crystal & symmetry & case & theory & mean atomic volume [Å³ per atom] \\
\hline
Zr$_6$RuRh & I4/mmm & (001) plane strained biaxially by -2.4% & PET-MAD-S 1.6 (machine-learned potential) & 20.2 \\